We ran PBEsol on BeCd4Se5 [R3m] and found that its cell volume (hexagonal axes) is 774.8 Å³ and its number of atoms in the cell is 30. When Pb3SSe2 [C2/c] is calculated with r²SCAN, the unit cell volume is 684.8 Å³ and the number of atoms in the cell is 24. When RbSeO4 [P-1] is calculated with PBEsol, the cell volume V is 225.4 Å³, the number of formula units Z is 2 and the volume per atom is 18.79 Å³. We ran SevenNet-l3i5 (machine-learned potential) on Mn3Co4Ga [I4/mmm] and found that its unit-cell volume (16 atoms) is 188.2 Å³. We ran LDA on Cs2NaLiSe2 [P-4m2] and found that its cell volume is 173.4 Å³, its number of formula units Z is 1 and its volume per atom is 28.90 Å³. When KCr2F7 [Imma] is calculated with r2SCAN+U, the conventional cell volume (40 atoms) is 593.2 Å³. When pyrite-type cobalt diselenide is calculated with r2SCANh, the unit-cell volume is 207.2 Å³ and the number of atoms in the cell is 12. When rock-salt hafnium monocarbide is calculated with PBEsol, the volume of the conventional unit cell is 97.68 Å³ and the number of atoms in the cell is 8. We ran r²SCAN on Pt4Cu3Si [I4/mmm] and found that its volume of the unit cell (16 atoms) is 214.7 Å³. We ran PBEsol on body-centered cubic molybdenum and found that its unit-cell volume (2 atoms) is 31.01 Å³ and its volume per atom is 15.50 Å³. We ran PET-MAD-S 1.6+D3(BJ) (machine-learned potential) on Al2Se3 [Cm] and found that its cell volume V is 227.6 Å³ and its number of formula units Z is 2. We ran PBE on Cu3SiS4 [Pmn21] and found that its cell volume is 285.8 Å³, its number of formula units Z is 2 and its volume per atom is 17.86 Å³. When YAg2Ga2 [I4/mmm] is calculated with mBEEF, the volume of the conventional unit cell is 195.7 Å³, the number of formula units Z is 2 and the volume per atom is 19.57 Å³. When rutile WO2 [P42/mnm] is calculated with r²SCAN, the unit cell volume (Z = 2) is 65.93 Å³. When Sn2Ge9Si [P3m1] is calculated with HSEsol+SOC, the unit cell volume is 287.3 Å³, the number of formula units Z is 1 and the volume per atom is 23.94 Å³. We ran PBEsol on RaSrF2 [R-3m] and found that its volume of the conventional unit cell (hexagonal axes) is 351.1 Å³ and its number of formula units Z is 3. We ran MACE-MPA-0 (machine-learned potential) on CaMgTl2BrCl5 [P1] (remark: doubtful: the cells may differ in a second way, such as a distortion that only some of them made, so their differences needn't come from the stated change) and found that its cell volume (Z = 1) is 284.7 Å³. When CsBiHg2Cl6 [Pc] is calculated with r2SCAN+rVV10, the volume of the unit cell is 599.6 Å³ and the number of formula units Z is 2. When NaPb [I41/acd] is calculated with r²SCAN, the cell volume is 2001 Å³ and the number of formula units Z is 32. We ran PBE on VTi2NiSi4 [Pm] and found that its unit cell volume is 111.4 Å³ and its number of formula units Z is 1. When Ba2BiSbO6 [Fm-3m] is calculated with r²SCAN, the cell volume (Z = 4) is 631.2 Å³ and the volume per atom is 15.78 Å³. When ScNbSe4 [P-3m1] is calculated with r2SCAN+rVV10, the cell volume V is 147.4 Å³, the number of formula units Z is 1 and the volume per atom is 24.57 Å³. When RbGeBrI2 [Cm] is calculated with MACE-MPA-0 (machine-learned potential), the unit cell volume is 442.2 Å³ and the number of atoms in the cell is 10. We ran PET-OMat-S (machine-learned potential) on Ni2CoTaO6 [R3] and found that its unit cell volume (hexagonal axes, 30 atoms) is 319.2 Å³.